First-principles data

Task: estimate the MACE-MPA-0 (machine-learned potential) result for HfMoO<sub>5</sub> (#26).
Answer: volume of the conventional unit cell (Z = 2) 256.6 Å³

Q: What does MACE-MPA-0 (machine-learned potential) give for Nb1 O8 Ti2 W1 (Pm, monoclinic)?
A: The volume of the conventional unit cell is 140.4 Å³ and the number of atoms in the cell is 12.

Task: estimate the WC result for NbPtAl<sub>2</sub> (#123).
Answer: volume of the conventional unit cell 61.72 Å³ and number of atoms in the cell 4

Q: What does HSE06 give for cubic CsHgCl3 (Pm-3m)?
A: The volume of the conventional unit cell (Z = 1) is 152.5 Å³.

Q: What does PBEsol give for Mg3Hf3NiPd5 (Cmm2)?
A: The volume of the conventional unit cell (Z = 2) is 402.9 Å³ and the volume per atom is 16.79 Å³.

Q: What does PBEsol give for SnGeSi<sub>2</sub>O<sub>8</sub> (#6)?
A: The volume of the conventional unit cell (12 atoms) is 111.4 Å³.

Task: estimate the PET-MAD-S 1.6 (machine-learned potential) result for TiNbAlC (#186).
Answer: volume of the conventional unit cell 112.9 Å³ and number of formula units Z 2

Task: estimate the r²SCAN result for HfTiTa<sub>8</sub>Mo<sub>2</sub> (#2).
Answer: volume of the conventional unit cell 213.9 Å³, number of formula units Z 1 and volume per atom 17.82 Å³

Q: What does r²SCAN+U+rVV10 give for KVO<sub>3</sub> (#57)?
A: The volume of the conventional unit cell is 304.0 Å³, the number of atoms in the cell is 20 and the volume per atom is 15.20 Å³.

Task: estimate the PBEsol result for KScTi2O6 (I-42m).
Answer: volume of the conventional unit cell 218.0 Å³ and number of formula units Z 2

Q: What does HSE06 give for pyrochlore Mn<sub>2</sub>In<sub>2</sub>O<sub>7</sub>?
A: The volume of the conventional unit cell is 909.9 Å³ and the number of atoms in the cell is 88.

Task: estimate the r²SCAN result for MoAl<sub>4</sub> (#229).
Answer: volume of the conventional unit cell 203.0 Å³ and number of atoms in the cell 10

Task: estimate the PET-MAD-S 1.6 (machine-learned potential) result for CsRbSCl<sub>6</sub> (#129).
Answer: volume of the conventional unit cell (18 atoms) 519.1 Å³

Task: estimate the r²SCAN+rVV10 result for monoclinic InSe (C2/m).
Answer: volume of the conventional unit cell 213.2 Å³, number of formula units Z 4 and volume per atom 26.65 Å³

Task: estimate the PBEsol result for TiTaO<sub>4</sub> (#26).
Answer: volume of the conventional unit cell (Z = 2) 145.1 Å³

Task: estimate the r²SCAN+D3(BJ) result for HfS<sub>2</sub> (#166).
Answer: volume of the conventional unit cell (hexagonal axes, 9 atoms) 205.7 Å³

Task: estimate the HSE06 result for Ba<sub>3</sub>FeTaNbO<sub>9</sub> (#156).
Answer: volume of the conventional unit cell 206.5 Å³ and number of atoms in the cell 15

Task: estimate the PET-OMat-S (machine-learned potential) result for RuNi<sub>2</sub>Si<sub>6</sub> (#164).
Answer: volume of the conventional unit cell (Z = 1) 125.8 Å³ and volume per atom 13.97 Å³

Task: estimate the PET-OMat-S (machine-learned potential) result for WSi2 (P6/mmm).
Answer: volume of the conventional unit cell 42.28 Å³, number of formula units Z 1 and volume per atom 14.09 Å³

Task: estimate the HSE06 result for Cu<sub>3</sub>O (#162).
Answer: volume of the conventional unit cell (Z = 2) 88.20 Å³ and volume per atom 11.03 Å³

Q: What does PBE give for NiPt<sub>2</sub>Pd<sub>3</sub>Si<sub>3</sub> (#38)?
A: The volume of the conventional unit cell is 254.2 Å³ and the number of atoms in the cell is 18.

Task: estimate the r²SCAN result for LiLaP<sub>2</sub> (#11).
Answer: volume of the conventional unit cell 162.3 Å³ and number of atoms in the cell 8

Task: estimate the MACE-MPA-0 (machine-learned potential) result for Na<sub>2</sub>ZnSiO<sub>4</sub> (#7).
Answer: volume of the conventional unit cell (16 atoms) 210.0 Å³

Task: estimate the vdW-DF3-opt1 result for Ti<sub>2</sub>PtPdGa<sub>2</sub> (#187).
Answer: volume of the conventional unit cell (Z = 1) 89.66 Å³

Task: estimate the r²SCAN+rVV10 result for AgMn<sub>2</sub>InTe<sub>4</sub> (#121).
Answer: volume of the conventional unit cell (16 atoms) 512.3 Å³

Q: What does r²SCAN give for BaGa3SbO5 (P21)?
A: The volume of the conventional unit cell (Z = 8) is 1294 Å³ and the volume per atom is 16.18 Å³.

Q: What does rev-vdW-DF2 give for SnGe3Se3Te (Pm)?
A: The volume of the conventional unit cell is 207.3 Å³, the number of atoms in the cell is 8 and the volume per atom is 25.92 Å³.

Task: estimate the PBE result for PdPtS<sub>2</sub> (#10).
Answer: volume of the conventional unit cell (8 atoms) 153.4 Å³ and volume per atom 19.17 Å³

Task: estimate the PBEsol result for KCdBiBr<sub>6</sub> (#149).
Answer: volume of the conventional unit cell (Z = 1) 321.8 Å³ and volume per atom 35.75 Å³

Task: estimate the HSE06+D3 result for KAg<sub>2</sub>SbS<sub>4</sub> (#121).
Answer: volume of the conventional unit cell 382.7 Å³, number of formula units Z 2 and volume per atom 23.92 Å³

Task: estimate the HSE06 result for InGeO<sub>2</sub>N (#12).
Answer: volume of the conventional unit cell (20 atoms) 240.4 Å³

Q: What does r²SCAN give for NaAgXeO2 (P-1)?
A: The volume of the conventional unit cell (Z = 16) is 1870 Å³.